First-principles data

crystal  symmetry  functional  result
C6H16CoN10O8  P-1  rVV10  volume of the conventional unit cell (Z = 1) 352.1 Å³
LaB6  Pm-3m  revTPSS  unit-cell volume 70.70 Å³; number of formula units Z 1; volume per atom 10.10 Å³